DFT-r2SCAN predicts that the Ag-Au-Sn compound AgAuSn2 [P2_1/m] has a volume per atom of 22.3 A^3/atom.
r2SCAN+rVV10 with HSE06 band edges gives a vacant Te site (VTe) in BaAl2Te4 (barium aluminum telluride) [P4/nbm] (under the most favorable growth conditions for the defect) (remark: further charges may be stable) a formation energy E_f of the defect with charge +2 for a Fermi level at the top of the valence band of 0.18 eV, a formation energy E_f of the defect with charge +1 for a Fermi level at the top of the valence band of 1.09 eV and a formation energy E_f of the defect with charge 0 for a Fermi level at the top of the valence band of 1.80 eV.
PET-OMat-S (machine-learned potential) predicts that CsYTe2 (cesium yttrium telluride) [R3m] has a min. optical phonon freq. at Γ (imag. as negative) of 48.36 cm^-1.
DFT-r2SCAN predicts that Ge3Sb4O12 [I-43d] has a one-dimensional rms displacement of Ge atoms at 0 K of 0.037 angstrom, a one-dimensional rms displacement of Sb atoms at 0 K of 0.035 angstrom and a one-dimensional rms displacement of O atoms at 0 K of 0.063 angstrom.
r2SCAN+U predicts that InMoO4 (indium molybdenum oxide) [C2/c] has a one-dimensional rms displacement of In atoms at 0 K of 0.035 angstrom, a one-dimensional rms displacement of Mo atoms at 0 K of 0.032 angstrom and a one-dimensional rms displacement of O atoms at 0 K of 0.056 angstrom.
PET-OMAD-S (machine-learned potential) predicts that GaPSSe3 [P1] (remark: without LO-TO splitting) has a highest Γ-point phonon frequency of 499 cm^-1.
r2SCAN+U+rVV10 predicts that Rb3CaMn2Cl9 (rubidium calcium manganese chloride) [P-3m1] has a conduction-band density-of-states effective mass of 8.6 m_e, an electron effective density of states (Nc) at room temperature of 6.3e+20 cm^-3, a spacing of the two lowest conduction bands in the spin channel of the CBM of 0.00 eV, an effective hole mass of 6.3 m_e, a valence-band density-of-states effective mass of 11 m_e and a N_v at room temperature of 8.8e+20 cm^-3.
DFT-PBEsol predicts that Mo3Cu [Immm] has an electron-phonon resistivity at 300 K of 25.3 μΩ cm.